Simulation summary

Compound & Symmetry & Theory & Result \\
\hline
CdGaPS & R3m & r²SCAN & mean vibrational wavenumber of the Cd sublattice 103 cm-1; mean vibrational wavenumber of the Ga sublattice 172 cm-1; mean vibrational wavenumber of the P sublattice 300 cm-1; mean vibrational wavenumber of the S sublattice 266 cm-1 \\
wurtz-stannite Cu$_{2}$ZnSiS$_{4}$ & - & r²SCAN & mean vibrational wavenumber of the Cu sublattice 121 cm-1; mean vibrational wavenumber of the Zn sublattice 143 cm-1; mean vibrational wavenumber of the Si sublattice 381 cm-1; mean vibrational wavenumber of the S sublattice 286 cm-1 \\